formula & symmetry & functional & result \\
\hline
SnY6As2Se3 & C2/m, #12 & r2SCAN+rVV10 & electronic density of states N(EF) with SO coupling 0.30 per eV per atom \\
Pd3PtZn & C2/c & DFT-r2SCAN & electronic density of states N(EF) with SO coupling 0.98 per eV per atom \\
Au2CuPd5 & I4/mmm, #139 & DFT-r2SCAN & electronic density of states N(EF) with SO coupling 0.83 per eV per atom \\
UMnAl2 & Cmcm & DFT-r2SCAN & electronic density of states N(EF) with SO coupling 0.86 per eV per atom \\
Ir2Nd & Fd-3m, #227 & DFT-r2SCAN & electronic density of states N(EF) with SO coupling 0.54 per eV per atom \\
FeWP & P21/m, #11 & DFT-r2SCAN & electronic density of states N(EF) with SO coupling 0.63 per eV per atom; cohesive energy with SOC 5.44 eV atom⁻¹ \\
HfPuH4 & P4/mmm, #123 & DFT-r2SCAN & electronic density of states N(EF) with SO coupling 0.25 per eV per atom \\
Np3MnK4S8 & R-3m, #166 & r2SCAN+rVV10 & electronic density of states N(EF) with SO coupling 0.18 per eV per atom \\
CuPt5Rh4 & P4/mmm, #123 & DFT-r2SCAN & electronic density of states N(EF) with SO coupling 1.28 per eV per atom; cohesive energy with SOC 5.12 eV atom⁻¹ \\
La2ScZrSb4 & P2/m & r2SCAN+rVV10 & electronic density of states N(EF) with SO coupling 0.32 per eV per atom \\
Pt6LaCa8 & R-3, #148 & DFT-r2SCAN & electronic density of states N(EF) with SO coupling 0.35 per eV per atom; cohesive energy with SOC 4.29 eV atom⁻¹ \\
Au3RhBa6 & P21/c, #14 & DFT-r2SCAN & electronic density of states N(EF) with SO coupling 0.66 per eV per atom \\